Compound & Space group & System & Functional & Lowest q = 0 optical phonon frequency ν$_{opt}$ (minus sign if imaginary) [cm-1] \\
\hline
FePd$_7$ & Fm$\bar{3}$m & - & EAM (force field) & 77.39 \\
SrHfO$_3$ & Imma & - & DFT (r2SCAN) & 74.90 \\
Ba$_2$SrAs$_2$ & P$\bar{3}$m1 & +0.75% (0001) biaxial strain & DFT (LDA) & 71.40 \\
TaSi3C4 & R3m & - & SevenNet-l3i5 (machine-learned potential) & 85.24 \\
Sr$_2$IrCd & Cm & +1.5% (001) biaxial strain & DFT-PBEsol & 78.68 \\
delta-WC & - & -3% (11$\bar{2}$0) biaxial strain & PET-MAD-S 1.6 (machine-learned potential) & 578.4 \\
Ir$_3$Pt$_4$Cu & P4/mmm & - & MACE-MPA-0 (machine-learned potential) & 48.26 \\
Ni$_7$Ge & Fm$\bar{3}$m & - & DFT (r2SCAN) & 133.5 \\